Simulation summary

At the HSE (33% exact exchange) defect energies in mass action level, a crystal of SnSe grown at anion share 1 and a temperature of 700 °C, with sodium doping of 10^19.9 per cm³ shows a log10 of the holes per cm³ of 20.05 and a supersaturation of -0.0579 eV.
According to VASP (PBEsol with hybrid band edges), a crystal of SnS grown at anion share 1 and a temperature of 450 °C, with sodium doping of 10^19.7 per cm³ has a log10 of the holes per cm³ of 19.70, a log10 of the compensating charge per cm³ of 13.65 and a supersaturation of -0.149 eV.
According to VASP (PBEsol with hybrid band edges), GaAs grown at 1000 °C with anion share 0.4, incorporating 20% GaP and 10^16.7 zinc atoms per cm³ has a log10 of the holes per cm³ of 16.69 and a supersaturation of -1.46 eV.
At the HSE06 defect energies with mass action level, a crystal of MoS2 grown at anion share 0.7 and a temperature of 1100 °C, with niobium doping of 10^20.51 per cm³ shows a log10 of the holes per cm³ of 20.51 and a supersaturation of -0.0458 eV.
According to VASP (PBEsol), carbon-doped BAs with a dopant concentration of 10^17.15 cm⁻³, annealed at 700 °C after growth at 900 °C, an anion share of 0 and a hydrogen pressure of 10^−1 bar has a log10 of the holes per cm³ of 17.10, an acceptor level of 0.0424 eV, a log10 of the compensating charge per cm³ of 12.79 and a supersaturation of 0.125 eV.
According to VASP (PBEsol with hybrid band edges), a 4H-SiC sample with 10^20.3 aluminum impurity atoms per cubic centimeter, grown at an anion share of 0.8 and a temperature of 2200 °C has a log10 of the holes per cm³ of 17.85, a log10 of the solubility per cm³ of 20.33 and a supersaturation of -0.0212 eV.
According to our DFT code (r²SCAN), GaSb doped to 10^20.37 cm⁻³ with zinc, grown at 700 °C in 10^−1 bar of hydrogen with the anion chemical potential a fraction 0.8 of the way from the anion-poor to the anion-rich limit, and subsequently annealed at 400 °C has a log10 of the holes per cm³ of 20.37, an acceptor level of 0.0106 eV, a log10 of the solubility per cm³ of 20.81 and a supersaturation of -0.375 eV.
At the HSE (33% exact exchange) defect energies in mass action level, a crystal of CuI grown at anion share 1 and a temperature of 291 °C, with lithium doping of 10^18.5 per cm³ shows a log10 of the holes per cm³ of 20.72, a log10 of the compensating charge per cm³ of 12.22, a log10 of the solubility per cm³ of 20.61 and a supersaturation of -0.237 eV.
According to our DFT code (r²SCAN), 4H-SiC, doped with 10^17 cm⁻³ Ga, grown at 1425 °C with anion share 0.8 has a log10 of the holes per cm³ of 16.60.
According to HSE06 defect energies in mass action, a crystal of InSe grown at anion share 0.8 and a temperature of 650 °C, with cadmium doping of 10^17.45 per cm³ has a log10 of the holes per cm³ of 16.83, a log10 of the solubility per cm³ of 17.38 and a supersaturation of 0.0215 eV.
According to VASP (PBEsol), a sample of ZnTe grown at 1000 °C (anion share 0.25) with 10^20.6 As and 10^20.5 Cl dopant atoms per cubic centimeter has a log10 of the holes per cm³ of 19.91, a log10 of the solubility per cm³ of 20.75 and a supersaturation of 0.382 eV.
According to our DFT code (r²SCAN), a crystal of GaSe grown at anion share 0.7 and a temperature of 900 °C, with zinc doping of 10^18.5 per cm³ has a log10 of the holes per cm³ of 17.67, a log10 of the compensating charge per cm³ of 15.45, a log10 of the solubility per cm³ of 18.84 and a supersaturation of -0.133 eV.